We ran r2SCAN+rVV10 on InSiI5 (space group C2/c) and found that its unit cell volume is 2376 Å³, its number of atoms in the cell is 56 and its volume per atom is 42.43 Å³.
We ran HISS on UZn2P2O10 (space group C2/m) and found that its unit cell volume (30 atoms) is 386.5 Å³ and its volume per atom is 12.88 Å³.
We ran r²SCAN on CoPdS2 (space group P-6m2) and found that its unit cell volume (Z = 1) is 61.53 Å³.
We ran LDA on ordered KBr0.5I0.5 (space group P4/mmm) and found that its unit cell volume (4 atoms) is 145.9 Å³ and its volume per atom is 36.47 Å³.